DFT results

r²SCAN, from the elastic constants predicts that hexagonal W$_2$Be$_2$C$_3$ (space group P6$_3$/mmc) has a longitudinal sound velocity v$_l$ (polycrystalline average) of 7.75 km s⁻¹, a polycrystalline shear wave velocity v$_s$ of 4.87 km s⁻¹ and a Debye temperature θ$_D$ calculated from elastic constants of 775 K.